DFT results

r2SCAN gives ScPd9Te2 (P4/mmm) a N(EF) of 0.69 per eV per atom.
r2SCAN gives TbMnSi (Pnma) a N(EF) of 0.70 per eV per atom.
r2SCAN gives Sc2MgPd4Ga (R-3m) a N(EF) of 0.51 per eV per atom.
r2SCAN predicts that BaIn3 (Cmcm) has a N(EF) of 0.38 per eV per atom.
r2SCAN predicts that KLi2Au2As2 (R-3m) has a N(EF) of 0.14 per eV per atom.
r2SCAN predicts that Ca2ZrIr4Ge3 (P-4m2) has a N(EF) of 0.46 per eV per atom.
r2SCAN gives Ti5Ir4Zn (P4/mmm) a N(EF) of 0.98 per eV per atom.
r2SCAN predicts that V6Cr2Al (C2/m) has a N(EF) of 0.85 per eV per atom.
r2SCAN predicts that Sc6CP2 (P21/c) has a N(EF) of 0.52 per eV per atom.
r2SCAN predicts that ScNbGa (P4/nmm) has a N(EF) of 0.35 per eV per atom.
r2SCAN gives SrLaMg2 (Fm-3m) a N(EF) of 0.91 per eV per atom.
r2SCAN predicts that Sc3Ir2Ag (P4/mmm) has a N(EF) of 0.43 per eV per atom.
r2SCAN predicts that Sr3ScRu2O9 (P-3m1) has a N(EF) of 0.15 per eV per atom.
r2SCAN+rVV10 predicts that YCBr (C2/m) has a N(EF) of 0.24 per eV per atom.
r2SCAN+rVV10 gives La5PTe4 (I4/mmm) a N(EF) of 0.54 per eV per atom.
r2SCAN gives YMn2Si2 (I4/mmm) a N(EF) of 0.38 per eV per atom.
r2SCAN predicts that LaFeGa3 (Pm-3m) has a N(EF) of 0.33 per eV per atom.
r2SCAN gives V2Ru (C2/m) a N(EF) of 0.69 per eV per atom.
r2SCAN predicts that Ti6Pt7Ga16 (Fm-3m) has a N(EF) of 0.35 per eV per atom.
r2SCAN predicts that Ir4PdAl5 (P4/mmm) has a N(EF) of 0.14 per eV per atom.
r2SCAN gives MgZrMo (P4/nmm) a N(EF) of 0.77 per eV per atom.
r2SCAN gives MgRu6P4 (P-6m2) a N(EF) of 0.39 per eV per atom.
r2SCAN predicts that ScMg3Zr2 (C2/m) has a N(EF) of 0.90 per eV per atom.
r2SCAN+U gives FeCrIrO6 (P-31c) a N(EF) of 0.11 per eV per atom.